compound; symmetry; theory; remark; formation energy referenced to the R3m phases of Ta3Fe8Sn and Ta3Co8Sn [meV per atom]
monoclinic Ta3Fe3Co5Sn; Cm; DFT (r2SCAN); doubtful: it includes the strain energy of another functional's geometry; 0.927